First-principles data

Compound & Space group & Case & Functional & Remark & Formation energy with the Fermi level at midgap [eV] \\
\hline
Mg$_{2}$Cd$_{3}$Se$_{5}$ & I$\bar{4}$m2 & F at the Se position (F$_{Se}$), 4f (0, 0.5, 0.65), growth limit minimizing the defect's ΔH$_{f}$ & r2SCAN+rVV10 with HSE06 band edges & further charges may be stable & 1.12 \\
Cu2HfTe3 & C2/m & I on Te's site, site 4i at 0.42 0 0.64, in the growth that favours it most & r2SCAN with HSE06 band edges & - & 1.07 \\
rhodium diarsenide (RhAs$_{2}$) & P2$_{1}$/c & H at an interstitial site (H$_{i}$), at the chemical potential limit most favorable to the defect & r2SCAN with HSE06 band edges & further charges may be stable & 1.67 \\
In$_{2}$Te$_{2}$Se & Cc & antisite Te on the In sublattice (Te$_{In}$), 4a site (0.05, 0.26, 0.51), most favorable growth conditions for the defect & r2SCAN+rVV10 with HSE06 band edges & - & 1.40 \\
Y(SeO3)F & P21/m & interstitial H, in the growth that favours it most & r2SCAN with HSE06 band edges & - & 1.41 \\
Ba$_{2}$MgBi$_{2}$ & Cmc2$_{1}$ & Te at the Bi position (Te$_{Bi}$), 4a site (0, 0.44, 0.79), most favorable growth conditions for the defect & r2SCAN+rVV10 with HSE06 band edges & further charges may be stable & 0.40 \\
La$_{3}$CuGeS$_{7}$ & P6$_{3}$ & antisite La on the Ge sublattice (La$_{Ge}$), at the chemical potential limit most favorable to the defect & r2SCAN with HSE06 band edges & - & 2.07 \\
cadmium germanium nitride (CdGeN$_{2}$) & I$\bar{4}$2d & Er at the Cd position (Er$_{Cd}$), in equilibrium with the host's decomposition products & r2SCAN with HSE06 band edges & - & -0.61 \\
Y$_{3}$IrO$_{6}$ & R$\bar{3}$ & Zr at the Y position (Zr$_{Y}$), at the chemical potential limit most favorable to the defect & r2SCAN with HSE06 band edges & further charges may be stable & 2.11 \\
Ag2GaAlO4 & P-3m1 & Ag vacancy, in equilibrium with the phases into which the crystal would decompose & r2SCAN with HSE06 band edges & - & 1.07 \\
IrSiS & P21/c & O on S's site, in the growth that favours it most & r2SCAN with HSE06 band edges & further charges may be stable & 2.84 \\
Sr3SnAs4 & Pnma & As vacancy, site 4c at 0.18 0.25 0.79, in the growth that favours it most & r2SCAN+rVV10 with HSE06 band edges & further charges may be stable & 0.91 \\
Y$_{2}$Mo$_{4}$O$_{15}$ & P2$_{1}$/c & Mg at the Y position (Mg$_{Y}$), at the chemical potential limit most favorable to the defect & r2SCAN with HSE06 band edges & - & 1.53 \\
Sc$_{3}$GaTe$_{6}$ & Cmc2$_{1}$ & Te self-interstitial (Te$_{i}$), at the chemical potential limit most favorable to the defect & r2SCAN+rVV10 with HSE06 band edges & further charges may be stable & 1.68 \\
GaAl$_{3}$O$_{6}$ & P$\bar{1}$ & Mg at the Al position (Mg$_{Al}$), 2i, frac. coords. 0.32 0.08 0.68, growth conditions minimizing the defect's E$_{form}$ & r2SCAN with HSE06 band edges & further charges may be stable & 0.39 \\
MgGa$_{2}$SnAs$_{4}$ & I$\bar{4}$2m & Si at the Ga position (Si$_{Ga}$), at the chemical potential limit most favorable to the defect & r2SCAN+rVV10 with HSE06 band edges & - & 0.20 \\